First-principles data

Ta(100) grown on RuSb2(101) was studied in r2SCAN+rVV10 (remark: this method failed a lab check: work of separation), where its work of interfacial separation equals 3.60 J/m^2. Within r2SCAN+rVV10, CuSe2(101) grown on MgGeAs2(001) (remark: this method failed a lab check: work of separation) is found to have a work of interfacial separation of 1.31 J/m^2.